formula & symmetry & theory & remark & c-axis lattice parameter [Å] & experiment \\
\hline
PuSi$_2$ & No. 191 & DFT-PBEsol & not the ground state; doubtful & 3.756 & a = 3.884, c = 4.082 Å (β, AlB2 type) \\